First-principles data

LiGaS2 (I-42d) by HSEsol => cell volume V (Z = 4) 311.4 Å³
orthorhombic GaInSbAs (Pmm2, #25) by r2SCAN => cell volume (12 atoms) 343.8 Å³
monoclinic AlGa2As3 (Pm, #6) by r2SCAN => conventional cell volume 273.5 Å³, number of formula units Z 2
monoclinic MoTeO6 (P21, #4) by r2SCAN+U => cell volume 193.4 Å³, number of atoms in the cell 16, volume per atom 12.09 Å³
CoNiPt2 (P-6m2) by EAM (force field) => unit cell volume 100.8 Å³, number of formula units Z 2, volume per atom 12.61 Å³
CsLi2Au3Br6 (C2/m) by r2SCAN+SOC => cell volume (24 atoms) 800.0 Å³
monoclinic MgPbK2O4 (P2/m, #10) by r2SCAN => volume of the conventional unit cell (8 atoms) 113.8 Å³, volume per atom 14.22 Å³
monoclinic Pb3Ba2Tl2F12 (C2/m, #12) by r2SCAN => cell volume V 768.0 Å³, number of atoms in the cell 38, volume per atom 20.21 Å³
orthorhombic AlIn3As3P (Pmm2, #25) by HISS => unit cell volume 205.9 Å³, number of formula units Z 1
tetragonal PtIrTi4 (P4/mmm, #123) by r2SCAN+D3(BJ)-ATM+SOC => unit cell volume 92.30 Å³, number of atoms in the cell 6
cubic ZnTe (F-43m, #216) by PBEsol => volume of the unit cell (8 atoms) 223.4 Å³
monoclinic C16H28N2O2Zn (C2, #5) by BEEF-vdW (remark: doubtful: the cell isn't fully relaxed) => conventional cell volume 1847 Å³, number of atoms in the cell 196